Task: estimate the DFT-r2SCAN result for LiTi2Al5 in P4/mmm.
Answer: ω_max(Γ) without LO-TO splitting 464 1/cm, minimum optical vibrational frequency 190 1/cm and rms vibrational wavenumber 293 1/cm